At the DFT-LDA level, cubic Zn₃PdBa in Pm3̄m shows a mean density of states in a window of roughly ±0.2 eV centred on EF of 0.561 states/eV per atom.
At the r²SCAN level, La3Ga2Al3 in Cmcm shows a Bader volume averaged over La sites of 25.9 Å3, a Bader volume averaged over Ga sites of 31.1 Å3 and a Bader volume averaged over Al sites of 22.8 Å3.
At the r2SCAN+SOC level, orthorhombic SnSr₂S₃ in Immm shows a thermopower S (undoped, a direction, 900 K) of -446 μV/K, a thermoelectric power of the undoped crystal parallel to the b axis at 900 K of -283 μV/K and an undoped thermopower at 900 K with ∇T along c of 314 μV/K.
At the HSE level, Sr4AsNTe in Cmcm shows a computed minimum direct band gap of 1.33 eV, a computed band gap with SOC of 1.13 eV and a computed Eg^dir (with SOC) of 1.32 eV.
According to r2SCAN+rVV10, BaSbSe2F in P-1 has a b-axis electron effective mass of 0.21 m₀, an electron effective mass along a of 1.0 m₀ and an effective electron mass along c* of 37 m₀.
According to r2SCAN+rVV10 with HSE06 band edges, B on Sn's site in antiperovskite Sr3SnO in Pm-3m has an acceptor level (-1/0) above Ev of 0.09 eV and an acceptor level (-1/0) below Ec of 0.07 eV.
At the r2SCAN+rVV10 with HSE06 band edges level, aluminum antimonide (100) [F4̄3m] on top of Sr₃P₄(100) [Fdd2] shows a VBO (film relative to the substrate) of 0.453 eV and a CBO (film relative to the substrate) of 0.506 eV.
According to r²SCAN, the interface between LaCu₂ and zinc sulfide (001) has a specific interfacial energy of -1.63 J/m².